DFT results

K2NiF4-type Sr2MnO4 by DFT (r2SCAN) → mean spins with what they induce (Mn) 2.95 μB
MnFe2F8 in I-42m by r²SCAN+U → mean spins with what they induce (Mn) 5 μB, mean spins with what they induce (Fe) 5 μB
NiAlTeO6 in P42nm by DFT (r2SCAN) → mean spins with what they induce (Ni) 0.95 μB
Ti6PtGa in Pm-3 by DFT (r2SCAN) → mean spins with what they induce (Ti) 0.11 μB
TlPdF6 in P-1 by DFT (r2SCAN) → mean spins with what they induce (Pd) 1 μB
Y2MgZn in P4/mmm by DFT (r2SCAN) → mean spins with what they induce (Y) 0.17 μB
MgRuTeO6 in P42nm by DFT (r2SCAN) → mean spins with what they induce (Ru) 2 μB
BaEuAg2Te2F2 in P4mm by r²SCAN+U → mean spins with what they induce (Eu) 6.98 μB
HfCr2Ga4 in I4/mmm by DFT (r2SCAN) → mean spins with what they induce (Cr) 2.73 μB
SrCr(PO4)2 in P-1 by r²SCAN+U → mean spins with what they induce (Cr) 2 μB
NiMnIO6 in C2/c by r²SCAN+U → mean spins with what they induce (Ni) 2 μB, mean spins with what they induce (Mn) 4 μB
AgRhIO6 in P-31c by DFT (r2SCAN) → mean spins with what they induce (Rh) 0.94 μB
BaNb(PO4)2 in C2/m by DFT (r2SCAN) → mean spins with what they induce (Nb) 1 μB
AgZn2WO6 in C2/m by DFT (r2SCAN) → mean spins with what they induce (Ag) 1 μB
BaRu(BO3)2 in R-3 by DFT (r2SCAN) → mean spins with what they induce (Ru) 2 μB
BaCo2(P2O7)2 in P-1 by r²SCAN+U → mean spins with what they induce (Co) 4 μB
LaMnCuC in P4/nmm by DFT (r2SCAN) (remark: The state that began with all its spins parallel has moments of quite other sizes, and lies 27 meV per spin above this order in r2SCAN, which is far less than in the model. So its spins don't follow the model, and none of these values can be relied on) → mean spins with what they induce (Mn) 2.55 μB